Computed values

formula	symmetry	system	method	remark	lattice thermal conductivity within one 100 nm grain (a) [W/(m K)]	lattice thermal conductivity within one 100 nm grain (b) [W/(m K)]	lattice thermal conductivity within one 100 nm grain (c) [W/(m K)]
ScTe (scandium monotelluride)	P6₃/mmc	at 600 kelvin	r2SCAN meta-GGA	metallic, and in good metals electrons carry most of the heat; by r2SCAN, their part is 9 W/(m K) at 300 K; the lattice part leaves out scattering by electrons, so may be too high	1.6	1.6	2.6
LaOS	Cmce	at 600 kelvin	r2SCAN meta-GGA	-	1.3	2.9	2.8
AlCl₃ (aluminum trichloride)	C2/m	at 300 kelvin	r²SCAN+rVV10	-	7.0	6.9	1.5
Cl₄OsSc₄	C2/c	at 600 kelvin	r2SCAN meta-GGA	-	0.87	0.88	2.1